r2SCAN+rVV10 run on Na2PuCdSb2 (Pmc21, no. 26) finished: shortest Cd–Sb bond length = 2.86 angstrom, shortest Na–Sb bond length = 3.08 angstrom, shortest Pu–Sb bond length = 3.18 angstrom
r2SCAN+rVV10 run on K2NaSb (P63/mmc, no. 194) finished: average Bader volume of K = 26.1 Å³, average Bader volume of Na = 14.1 Å³, average Bader volume of Sb = 80.9 Å³
r2SCAN+SOC run on V2Te3 (R-3c, no. 167) finished: magnetic anisotropy constant K = 4.20 MJ/m³, magnetocrystalline anisotropy (MCA) = 1.7 meV per magnetic atom, anisotropy field = 28 T, κ (magnetic hardness) = 6.11, upper bound on (BH)_max = 28 kJ/m³, magnetization due to electron spin = 0.38 T
r2SCAN+U run on Mn2(SO4)(OH)2 (C2/c, no. 15) finished: root-mean-square displacement of Mn along one axis at 298 K = 0.097 angstrom, root-mean-square displacement of H along one axis at 298 K = 0.161 angstrom, root-mean-square displacement of S along one axis at 298 K = 0.086 angstrom, root-mean-square displacement of O along one axis at 298 K = 0.108 angstrom
r²SCAN run on Cs4AuH3 (Fmmm, no. 69), Fmmm-ordered finished: formation energy per atom = -0.25 eV per atom
MACE-MPA-0+D3(BJ) (machine-learned potential) run on InAlGa2O6 (Cm, no. 8) finished: formation energy per atom = -2.27 eV per atom
SevenNet-l3i5 (machine-learned potential) run on ordered Nb2.5Ta0.5W2 (P4/mmm, no. 123) finished: elastic stiffness c44 = 30.00 GPa, Poisson's ratio (Hill) = 0.421, isotropic aggregate V_P = 4.550 km s⁻¹, transverse acoustic velocity v_T in polycrystalline form = 1.684 km s⁻¹, Debye temperature Θ_D from the average sound velocity = 220.1 K
r²SCAN run on Ba4Pb2Zn4B14O31 (P1, no. 1) finished: electron effective mass for density of states calculations = 2.6 m₀, effective density of states in the conduction band at room temperature = 1.1e+20 cm⁻³, energy separation to the next conduction band = 0.45 eV, m_h* = 2.4 m₀, hole DOS effective mass = 2.9 m₀, effective density of states for holes at room temperature = 1.3e+20 cm⁻³
r²SCAN run on Ti13Co2 (P-1, no. 2) finished: formation energy per atom = -0.01 eV per atom
mBEEF run on Cs2TeCl4IBr (I4mm, no. 107) finished: formation energy per atom = -1.43 eV per atom
HSE run on W2Cu3Zn (P4/mmm, no. 123), keeping the W2Ir3Zn lattice finished: near-Fermi-level density of states (DOS, window half-width ≈ 0.2 eV) = 0.341 states/eV per atom
r2SCAN+SOC run on Co2RuInN (P4/mmm, no. 123) finished: magnetic anisotropy constant K = -2.35 MJ/m³, magnetocrystalline anisotropy (MCA) = -0.44 meV per magnetic atom